Computed values

Crystal, Space group, Functional, Mean spin splitting at the Fermi level in r2SCAN [meV]
trigonal WAlSi, No. 153, r2SCAN with spin-orbit coupling, 98